DFT results

Calculations on Al1 Cu1 Ge1 S4 (#82) (gap: HSE06) with the Bethe-Salpeter equation (on r²SCAN's bands, from HSE06's gap) yield an optical gap (first bright exciton, based on the HSE06 fundamental gap) of 2.92 eV.